Simulation summary

| Compound | Symmetry | Method | Result |
|---|---|---|---|
| WTiSiGe3 | Amm2 | optB86b-vdW | unit cell volume 183.0 Å³; number of atoms in the cell 12 |
| Y₄PNSe₂ | P2/m, monoclinic | r2SCAN meta-GGA | cell volume V (8 atoms) 170.0 Å³ |
| Rb₂KInIBr₃ | Pm, monoclinic | HSE06 hybrid DFT | unit cell volume (Z = 1) 335.7 Å³; volume per atom 41.97 Å³ |
| L10 FePt | P4/mmm | DFT (PBE) | conventional cell volume 27.97 Å³; number of atoms in the cell 2 |
| Cr₈CN₃ | C222, orthorhombic | DFT (PBE) | conventional cell volume (24 atoms) 233.1 Å³; volume per atom 9.713 Å³ |
| ZnCN2 | P42/mmc | HSE06 hybrid DFT | conventional cell volume 156.9 Å³; number of formula units Z 2 |
| barium aluminum gallium silicide (BaAl₂GaSi) | I4mm, tetragonal | HSE06 hybrid DFT | volume of the unit cell 218.3 Å³; number of atoms in the cell 10 |
| beryllium oxide (BeO) | I4/m, tetragonal | MACE-MPA-0 (machine-learned potential) | unit cell volume 130.2 Å³; number of formula units Z 8 |
| lithium cadmium iodide (Li₂CdI₄) | P4̄2m, tetragonal | DFT (PBEsol) | volume of the conventional unit cell (Z = 1) 247.5 Å³; volume per atom 35.35 Å³ |
| europium magnesium antimonide (EuMg₂Sb₂) | P3̄m1, trigonal | B3LYP | volume of the unit cell 154.4 Å³; number of atoms in the cell 5 |
| GeSi2O6 | C2 | r2SCAN+D3(BJ) | volume of the conventional unit cell 227.5 Å³; number of formula units Z 2 |
| ZrWSe₂Te₂ | P3̄m1, trigonal | rev-vdW-DF2 | unit cell volume 146.8 Å³; number of atoms in the cell 6; volume per atom 24.46 Å³ |